First-principles data

With r2SCAN meta-GGA, we obtain for Mg30CdZnO32 in P4/mmm, #123 (temperature: 600 K) a Λ_median of heat-carrying phonons of 120 nm, a median group velocity vg of the heat carriers of 5.9 km/s and a median relaxation time of heat-carrying phonons of 21 ps. Calculations on V on Zn's site in Zn2OS in I-42d with r²SCAN with HSE06 band edges yield a (+2/+3) CTL above the VBM of 0.09 eV, a (+2/+3) CTL below the CBM of 2.47 eV, a (+1/+2) CTL above the VBM of 0.89 eV, a (+1/+2) CTL below the CBM of 1.67 eV, a (0/+1) CTL above the VBM of 2.54 eV and a donor ionization energy (0/+1) of 0.01 eV. Calculations on Ba2ZnBiSb in Cmc21, #36 with r²SCAN+rVV10 shifted to the HSE06 gap yield a calculated onset–gap separation (E_onset − E_gap) of 0.20 eV, an energy at which direct absorption first reaches 10 per micrometre of 1.74 eV, an α_direct at λ = 589 nm of 22 per μm and an ideal solar conversion efficiency of a 0.5 micron thick PV cell without phonon-assisted absorption of 15.7 %. Calculations on PbBi2(TeO6)(SeO4)2 in P-31c with r²SCAN+rVV10 yield a modulus of rigidity of 20 GPa and a tensile modulus of 52 GPa. With r2SCAN meta-GGA, we obtain for Sr2Pd2In in C2/c, #15 a transition temperature Tc calculated with μ* set to 0.10 of 0.00 K and a transition temperature Tc calculated with μ* set to 0.16 of 0.00 K. With r2SCAN meta-GGA, we obtain for CaThH4 in P4/mmm, #123 an average Bader charge of Ca of 1.43 e, an average Bader charge of Th of 1.74 e and an average Bader charge of H of -0.79 e. Calculations on Yb3Ga8 in Immm, #71 with r2SCAN meta-GGA yield an average Bader charge of Yb of 1.39 e and an average Bader charge of Ga of -0.52 e. Calculations on negative charge carriers (e⁻) in lanthanum fluoroselenide (LaSeF) in P63/mmc, #194 with r²SCAN with spin–orbit coupling yield a peak relaxation-time-normalized power factor at 900 K with S at least 100 μV K⁻¹ in absolute value of 13 ×10¹⁰ W/(m K² s). With r2SCAN meta-GGA, we obtain for LiAuAl in P63/mmc, #194 a λ_dip (reflectance) of 420 nm and a dip reflectivity R_dip of 58 %. With r2SCAN meta-GGA, we obtain for Ca3Mg7Ga4 in C2/m an interband ε2 at 3 eV of 10 and an interband ε2 at 5 eV of 3.4. With r2SCAN meta-GGA, we obtain for CaSO4 in P6422 a S–O nearest-neighbor distance of 1.48 Å and a Ca–O nearest-neighbor distance of 2.38 Å. With r2SCAN meta-GGA, we obtain for ScMg2Ni in P4mm, #99 a mean atomic volume of 19 Å3/atom.